{"compound": "potassium tetrafluoronickelate", "space_group": "I4/mmm, no. 139", "method": "r2SCAN+U", "lowest optical vibration at Γ in either order [cm⁻¹]": 111, "spin-phonon shift at Γ [cm⁻¹]": 10}